Q: What does r2SCAN+rVV10 give for Ra2PaAs3 (space group C2/m)?
A: The E_above_hull is 0.0 meV/atom, the atomisation energy per atom is 4.47 eV/atom, the ρ is 7.48 g/cc and the heat of formation with spin-orbit effects included is -1.256 eV/atom.

Task: estimate the r2SCAN+rVV10 result for C15H17F2NO2 (space group P21).
Answer: E_above_hull 253 meV/atom, atomisation energy per atom 4.78 eV/atom and ρ 1.46 g/cc